1. TlPb2InCl8 [P2/m]: r2SCAN+rVV10 electron effective mass m_n* (density of states) 2.1 m_e, conduction-band effective DOS at room temperature 7.8e+19 cm⁻³, energy separation between the two lowest conduction bands 0.97 eV, hole effective mass 1.6 m_e, valence-band density-of-states effective mass 3.3 m_e, effective valence band density of states (300 K) 1.5e+20 cm⁻³
2. In2CrVO6 [No. 146]: r2SCAN+U electron effective mass m_n* (density of states) 0.69 m_e, conduction-band effective DOS at room temperature 1.5e+19 cm⁻³, energy separation to the next conduction band of the same spin 0.30 eV, separation between the spin-up and spin-down conduction band minima 0.18 eV, hole effective mass 7.3 m_e, valence-band density-of-states effective mass 14 m_e
3. tetragonal hafnium(IV) fluoride: DFT (r2SCAN) electron effective mass m_n* (density of states) 2.6 m_e, conduction-band effective DOS at room temperature 1e+20 cm⁻³, energy separation between the two lowest conduction bands 0.22 eV, hole effective mass 4.3 m_e, valence-band density-of-states effective mass 9.0 m_e, effective valence band density of states (300 K) 6.8e+20 cm⁻³
4. C8H15NO6 [P1]: r2SCAN+rVV10 electron effective mass m_n* (density of states) 11 m_e, conduction-band effective DOS at room temperature 9e+20 cm⁻³, energy separation between the two lowest conduction bands 0.07 eV, hole effective mass 4.7 m_e, valence-band density-of-states effective mass 7.0 m_e, effective valence band density of states (300 K) 4.7e+20 cm⁻³
5. Tl2NiCl3F [No. 71]: r2SCAN+U electron effective mass m_n* (density of states) 8.3 m_e, conduction-band effective DOS at room temperature 6e+20 cm⁻³, energy separation to the next conduction band of the same spin 0.36 eV, hole effective mass 0.73 m_e, valence-band density-of-states effective mass 1.8 m_e, effective valence band density of states (300 K) 6.1e+19 cm⁻³
6. BaAg2RuCl8 [No. 2]: r2SCAN+rVV10 electron effective mass m_n* (density of states) 4.2 m_e, conduction-band effective DOS at room temperature 2.1e+20 cm⁻³, energy separation to the next conduction band of the same spin 0.12 eV, hole effective mass 7.0 m_e, valence-band density-of-states effective mass 8.8 m_e, effective valence band density of states (300 K) 6.5e+20 cm⁻³
7. RaCaSn [No. 62]: DFT (r2SCAN) electron effective mass m_n* (density of states) 0.38 m_e, conduction-band effective DOS at room temperature 5.9e+18 cm⁻³, energy separation between the two lowest conduction bands 0.45 eV, hole effective mass 1.1 m_e, valence-band density-of-states effective mass 2.8 m_e, effective valence band density of states (300 K) 1.2e+20 cm⁻³
8. TlSbO3 [P-31c]: r2SCAN+rVV10 electron effective mass m_n* (density of states) 3.9 m_e, conduction-band effective DOS at room temperature 1.9e+20 cm⁻³, energy separation between the two lowest conduction bands 0.05 eV, hole effective mass 0.83 m_e, valence-band density-of-states effective mass 0.83 m_e, effective valence band density of states (300 K) 1.9e+19 cm⁻³
9. C30H18N4 [No. 2]: r2SCAN+rVV10 electron effective mass m_n* (density of states) 4.8 m_e, conduction-band effective DOS at room temperature 2.6e+20 cm⁻³, energy separation between the two lowest conduction bands 1.87 eV, hole effective mass 41 m_e, valence-band density-of-states effective mass 17 m_e, effective valence band density of states (300 K) 1.8e+21 cm⁻³
10. Ca2PoI2 [No. 164]: r2SCAN+rVV10 electron effective mass m_n* (density of states) 1.4 m_e, conduction-band effective DOS at room temperature 4e+19 cm⁻³, energy separation between the two lowest conduction bands 1.14 eV, hole effective mass 0.95 m_e, valence-band density-of-states effective mass 2.3 m_e, effective valence band density of states (300 K) 8.5e+19 cm⁻³
11. Cu3GeO2(PO4)2 [No. 11]: DFT (r2SCAN) electron effective mass m_n* (density of states) 13 m_e, conduction-band effective DOS at room temperature 1.2e+21 cm⁻³, energy separation to the next conduction band of the same spin 0.00 eV, hole effective mass 11 m_e, valence-band density-of-states effective mass 11 m_e, effective valence band density of states (300 K) 9.2e+20 cm⁻³
12. Gd2Zr2O5Se2 [No. 139]: DFT (r2SCAN) electron effective mass m_n* (density of states) 2.0 m_e, conduction-band effective DOS at room temperature 7.1e+19 cm⁻³, energy separation to the next conduction band of the same spin 0.02 eV, hole effective mass 0.72 m_e, valence-band density-of-states effective mass 2.1 m_e, effective valence band density of states (300 K) 7.9e+19 cm⁻³